compound & symmetry & method & result \\
\hline
La438 & #139 & Boltzmann equation in r²SCAN+U & share of the lattice thermal conductivity that is tunnelling between modes at 300 K by the Boltzmann equation in r2SCAN+U 9.00 %; mean width of the phonons, as a share of their frequency, at 300 K by the Boltzmann equation in r2SCAN+U 3.22 % \\
Li2BaMnV2O8 & #147 & Boltzmann equation in r²SCAN+U & share of the lattice thermal conductivity that is tunnelling between modes at 300 K by the Boltzmann equation in r2SCAN+U 11.00 %; mean width of the phonons, as a share of their frequency, in r2SCAN+U at 300 K 2.3 % \\